Crystal	Space group	Case	Theory	Isomer shift δ at the Gd site referred to a source embedded in SmPd$_3$ [mm/s]	e²qQ for Gd [mm/s]	Principal component of the electric field gradient at the gadolinium site [×10²¹ V/m²]	Quadrupole asymmetry parameter for gadolinium
GdNa$_9$Si$_4$S$_{12}$	C2	155Gd Mössbauer effect	DFT-r2SCAN	0.50	-2.04	-4.63	0.02